Within r2SCAN, Tl3Ir5Te10 in C2/m is found to have a unit cell volume of 1059 Å³, a number of formula units Z of 2 and a volume per atom of 29.41 Å³.
Within PBE, YMoSbO6 in P2_1 is found to have a unit cell volume of 316.1 Å³ and a number of atoms in the cell of 18.
PbHgS2 in R3m was studied in PBE, where its unit cell volume (hexagonal axes, Z = 6) equals 750.0 Å³.
WC in P6_3mc was studied in MACE-MPA-0 (machine-learned potential), where its unit cell volume equals 96.56 Å³ and its number of formula units Z equals 4.
Within r2SCAN, Co2ZnSi in P4/mmm is found to have a unit cell volume of 43.60 Å³ and a number of formula units Z of 1.
Within vdW-DF-cx, ordered InSe0.5S0.5 in P-6m2 is found to have a unit cell volume of 225.9 Å³ and a number of atoms in the cell of 8.
Within PET-MAD-S 1.6 (machine-learned potential), Cu2ZnZrS4 in I-42m is found to have a unit cell volume of 316.6 Å³ and a number of atoms in the cell of 16.
Cu2ZnSnS2Se2 in C2 was studied in MACE-MPA-0 (machine-learned potential), where its unit cell volume equals 353.7 Å³ and its number of formula units Z equals 2.
ScTe in P63/mmc was studied in LDA, where its unit cell volume (Z = 4) equals 188.0 Å³.
Within PBE, 3R delafossite CuYO2 is found to have a unit cell volume (hexagonal axes) of 189.3 Å³ and a number of atoms in the cell of 12.
SnSiGe2 in R3m was studied in GFN1-xTB (tight binding), where its unit cell volume (hexagonal axes) equals 612.6 Å³ and its number of formula units Z equals 6.
Within PBEsol, Ga5P2As2Sb in Cm is found to have a unit cell volume (20 atoms) of 452.4 Å³.
Ti6Ga2O in Fm-3m was studied in MS2, where its unit cell volume equals 528.2 Å³ and its number of atoms in the cell equals 36.
Within r2SCAN, Na3CuF5 in C2/c is found to have a unit cell volume of 454.3 Å³ and a number of formula units Z of 4.
AgCu2NbSe4 in P-42m was studied in HSE06, where its unit cell volume (8 atoms) equals 206.4 Å³.
Sn2Ge5C in Pm was studied in r2SCAN, where its unit cell volume (8 atoms) equals 180.5 Å³.
YHf2N3 in P-3m1 was studied in r2SCAN, where its unit cell volume (Z = 1) equals 74.52 Å³.
Within r2SCAN, BaPtAu4 in P-6m2 is found to have a unit cell volume (6 atoms) of 129.1 Å³.
Within r2SCAN, GaTaO4 in I4_1md is found to have a unit cell volume of 260.4 Å³ and a number of formula units Z of 4.
Within r2SCAN, NbGa2Al in I4/mmm is found to have a unit cell volume (Z = 2) of 124.3 Å³.
Within r2SCAN, Mg3Pd4Sb in R-3m is found to have a unit cell volume (hexagonal axes, Z = 3) of 392.9 Å³.
NiSiSe in Pca2_1 was studied in PBE, where its unit cell volume equals 187.3 Å³ and its number of atoms in the cell equals 12.
SnGeSSe in Pm was studied in LDA, where its unit cell volume equals 179.8 Å³ and its number of atoms in the cell equals 8.
Within r2SCAN, AgAl3 in P63/mmc is found to have a unit cell volume of 143.1 Å³ and a number of atoms in the cell of 8.
In4P2AsBi in R3m was studied in r2SCAN, where its unit cell volume (hexagonal axes, Z = 3) equals 703.4 Å³.
Within r2SCAN, PdAl3 in Cmcm is found to have a unit cell volume (Z = 4) of 250.1 Å³ and a volume per atom of 15.63 Å³.
NiPdAg2O4 in P2/m was studied in PBE0, where its unit cell volume equals 100.3 Å³, its number of atoms in the cell equals 8 and its volume per atom equals 12.54 Å³.
ThOTe in P4/nmm was studied in PBEsol, where its unit cell volume equals 126.1 Å³ and its number of atoms in the cell equals 6.
Within PBEsol, AuZn4 in I4/mmm is found to have a unit cell volume (10 atoms) of 147.8 Å³.
MgMnTiS4 in Imma was studied in r2SCAN, where its unit cell volume (28 atoms) equals 560.3 Å³.
CrWMo2C2N2 in P-3m1 was studied in MACE-MPA-0 (machine-learned potential), where its unit cell volume (Z = 2) equals 155.6 Å³ and its volume per atom equals 9.723 Å³.
Within HSE06, TaPtNi2Al4 in R3m is found to have a unit cell volume (hexagonal axes) of 341.6 Å³, a number of formula units Z of 3 and a volume per atom of 14.23 Å³.